Simulation summary

At the PBEsol level, Zr₄Pd₂Bi₅Sb (Fmm2, #42) shows a volume of the unit cell (Z = 4) of 1115 Å³.
At the LDA level, Cd3BN3 (P4/mmm) shows a unit cell volume of 88.90 Å³, a number of atoms in the cell of 7 and a volume per atom of 12.70 Å³.
According to r2SCAN, RbAu2TaSe4 (P2) has a unit cell volume of 255.2 Å³ and a number of atoms in the cell of 8.
At the r2SCAN level, LiInSnO₄ (Pmc2₁, #26) shows a volume of the conventional unit cell of 168.9 Å³ and a number of formula units Z of 2.
According to r2SCAN, HfMo₂Si₂C₅ (P3m1, #156) has a unit cell volume (10 atoms) of 124.5 Å³.
According to r2SCAN, Cs2MgBrCl3 (Pnma) has a cell volume V (28 atoms) of 1006 Å³.
According to PBEsol, GaScO₃ (Cmcm, #63) has a unit cell volume (20 atoms) of 193.5 Å³.
At the r2SCAN level, HfZr₂SnO₈ (P-42m, #111) shows a volume of the conventional unit cell (12 atoms) of 133.9 Å³.
According to r2SCAN+rVV10, Cs₂LiCmCl₆ (Fm-3m, #225) has a volume of the conventional unit cell of 1154 Å³ and a number of atoms in the cell of 40.
According to PET-OMAD-S (machine-learned potential), C15 LuRh2 (Fd-3m) has a cell volume of 402.1 Å³, a number of atoms in the cell of 24 and a volume per atom of 16.76 Å³.
According to r2SCAN, Sr2ZrS2Te2 (I4/mmm) has a unit cell volume (14 atoms) of 419.3 Å³.
According to PBE, CsCrF₄ (P-62m, #189) has a volume of the unit cell of 326.9 Å³ and a number of atoms in the cell of 18.
According to PBEsol, RuRhAl₂ (P4/mmm, #123) has a conventional cell volume (4 atoms) of 52.47 Å³.
At the r2SCAN+U level, PbFe₃(CO₃)₄ (C2, #5) shows a unit cell volume (Z = 2) of 442.8 Å³.
At the PBE+D3(BJ) level, WTe2 (Pmn21) shows a unit cell volume of 296.9 Å³, a number of formula units Z of 4 and a volume per atom of 24.74 Å³.
According to PBE, rock-salt scandium monosulfide (Fm-3m, #225) has a unit cell volume (Z = 4) of 142.0 Å³.